crystal  space group  theory  convex hull distance ΔE_hull [meV atom⁻¹]  cohesive energy [eV per atom]  total density of states (TDOS) at E_F [per eV per atom]  Sommerfeld constant without mass enhancement [mJ/(mol K²)]  ρ [g/cm3]
Sc2MnGeC  P4/mmm  r2SCAN meta-GGA  0.0  5.23  0.15  1.80  4.76